Computed values

Ca3Ba3As4P2 [#189]
functional: r2SCAN+rVV10
per-atom electron population of the occupied Ba(5p) states: 6.0
occupied Ba 5p band center relative to the valence band maximum: -13.10 eV
per-atom electron population of the occupied As(4s) states: 1.8
occupied As 4s band center relative to the valence band maximum: -9.97 eV
per-atom electron population of the occupied As(4p) states: 4.5
occupied As 4p band center relative to the valence band maximum: -1.95 eV

CuGeO3 [#14]
functional: r2SCAN meta-GGA
elastic stiffness C44: 55.0 GPa
elastic stiffness C55: 94.4 GPa
elastic stiffness C66: 73.1 GPa
elastic stiffness C15: 28.8 GPa
elastic stiffness C25: -9.7 GPa
elastic stiffness C35: 30.5 GPa

P63/mmc Ti3SiC2(0001) on 6H SiC(0001)B
functional: r2SCAN+rVV10 with HSE06 band edges
remark: this method failed a lab check: a barrier's change between two metals on one substrate
n-type barrier height: 0.518 eV
p-type barrier height: 2.40 eV

YbNdSe3 [#63]
functional: r2SCAN+rVV10
remark: One compound that might be among its lowest competing phases, Nd4Yb11Se22 (structure by analogy, space group C2/m, with 37 atoms in its primitive cell), went uncalculated, so the energy above the hull may be too low
convex hull distance ΔE_hull: 35 meV/atom

SnZnAu2Mg [#156]
functional: DFT (PBEsol)
minimum optical phonon frequency ω_min at the Γ point (imaginary modes negative): 39.26 1/cm

AgK2CsI4 [#63]
functional: r2SCAN+rVV10
convex hull distance ΔE_hull: 15 meV/atom
cohesive energy of the solid: 2.80 eV atom⁻¹
ρ: 3.97 g/cm3
formation enthalpy with spin-orbit coupling: -1.339 eV atom⁻¹

NbNa7P4 [#31]
functional: r2SCAN meta-GGA
effective mass of electrons: 1.40 mₑ

Pd9Zr5P7 [#38]
functional: r2SCAN meta-GGA
enthalpy of formation: -1.01 eV atom⁻¹

Sr2GeSe2S2 [Ama2], holes
functional: HSE06 with spin–orbit coupling
900 K Seebeck coefficient when doped to 1e+18 carriers per cubic centimeter: 746 μV K⁻¹
900 K Seebeck coefficient when doped to 1e+19 carriers per cubic centimeter: 548 μV K⁻¹
900 K Seebeck coefficient when doped to 1e+20 carriers per cubic centimeter: 351 μV K⁻¹
900 K Seebeck coefficient when doped to 1e+21 carriers per cubic centimeter: 161 μV K⁻¹

Rh5Sn2Ge [Pbam]
functional: r2SCAN meta-GGA
average Bader charge of Rh: -0.44 e
average Bader charge of Sn: 0.86 e
average Bader charge of Ge: 0.48 e

ZnCdLiF6 [#102]
functional: HSE06 hybrid DFT
largest sphere-integrated Zn moment magnitude: 0.21 μB
largest sphere-integrated F moment magnitude: 0.18 μB

CsH2N [#8]
functional: HSE06 hybrid DFT
calculated band gap: 3.06 eV

C18H17NO [#2]
functional: r2SCAN+rVV10
elastic stiffness C44: 4.5 GPa
elastic stiffness C55: 2.7 GPa
elastic stiffness C66: 8.5 GPa
elastic stiffness C14: -0.2 GPa
elastic stiffness C15: 1.5 GPa
elastic stiffness C16: 0.6 GPa

Au3AgY2Mg2 [#107]
functional: PET-OMAD-S (machine-learned potential)
S-wave velocity of the polycrystalline material: 1.756 km/s
Debye temperature from elastic wave velocities: 215.9 K

FeCdNa2Cl6 [#1]
functional: r2SCAN+U
total magnetic moment per atom: 0.00 μ_B/atom

IrNi4Ca [#65]
functional: r2SCAN meta-GGA
B_0: 145 GPa

AuFeCa2N [#123]
functional: r2SCAN meta-GGA
real permittivity ε′ at 633 nm: 6.4
imaginary relative permittivity (2nk) at 633 nm: 12

Au2FeZr5 [#140]
functional: r2SCAN meta-GGA
maximum local magnetic moment: 1.88 μB
net magnetization: 0.00 T
magnitude of the spin polarisation P at the Fermi energy: 0.00 %
E(lowest non-FM order) − E(FM): -22 meV per magnetic atom

Y5As6 [#166], no spin
functional: r2SCAN meta-GGA
ρ: 5.59 g/cm3
cohesive energy of the solid: 4.91 eV atom⁻¹
total density of states (TDOS) at E_F: 0.241 per eV per atom

Ba2SrSnSe4 [P2/m]
functional: HSE06 hybrid DFT
electronic part of the relative permittivity (ε_el): 6.28
refractive index (RI): 2.51
double refraction: 0.094
sub-gap reflectivity R: 0.185
clamped-ion polarisability: 39.4 Å³ per formula unit

AuPd2Mo [#160]
functional: r2SCAN meta-GGA
NN Mo–Pd separation: 2.69 Å
first-neighbor distance r(Au–Au): 2.82 Å

rock-salt SrS [Fm-3m]
functional: r2SCAN+rVV10
convex hull distance ΔE_hull: 0.0 meV/atom
cohesive energy of the solid: 5.00 eV atom⁻¹
ρ: 3.65 g/cm3
measured: cohesive energy = 226 kcal/mol, or 4.9 eV per atom (298 K), density = 3.7 g/cm³ (cubic, 288 K)

RhSrBa2O6 [#12]
functional: r2SCAN meta-GGA
average phonon frequency of the Ba atoms: 84 1/cm
average phonon frequency of the Sr atoms: 169 1/cm
average phonon frequency of the Rh atoms: 265 1/cm
average phonon frequency of the O atoms: 356 1/cm

β-NiLaSb3
functional: r2SCAN meta-GGA
σ_abs/V for a small spherical nanoparticle in water at λ = 400–700 nm: 16 μm²/μm³
σ_abs/V for a small spherical nanoparticle in water at λ = 700–1350 nm: 4.9 μm²/μm³

Rb4SrCl6 [R-3c]
functional: r2SCAN+rVV10
mean atomic volume: 33.0 Å³/atom

Cu3Pd3Mg2 [#47], point defect Ag_Cu (next to 4 Cu, 4 Mg and 4 Pd), 1 in 12
functional: HSE06 hybrid DFT
electronic DOS in a window of about ±0.4 eV centered on the Fermi energy: 0.180 states/eV per atom

NbAsF10 [#2]
functional: r2SCAN+rVV10
mean atomic volume: 13.8 Å³/atom

SrLa3Rh8 [R3m]
functional: r2SCAN meta-GGA
calculated band gap: 0.00 eV

FeS2I [#12]
functional: GAM
electronic DOS in a window of about ±0.4 eV centered on the Fermi energy: 0.889 states/eV per atom
largest local magnetic moment (spin contribution): 1.200 μB

MnFePdNi5 [Amm2]
functional: MACE-MPA-0 (machine-learned potential)
mean atomic volume: 12.0 Å³/atom

Ag8SiS6 [Pna21]
functional: r2SCAN with the gap of HSE06, with independent particles
maximum principal index of refraction at λ = 1550 nm: 2.75

LaAsTe(101) [Pnma] covered by AuSn(10-11) [P63/mmc]
functional: r2SCAN+rVV10
remark: this method failed a lab check: work of separation
ideal work of separation (W_sep): 1.15 J m⁻²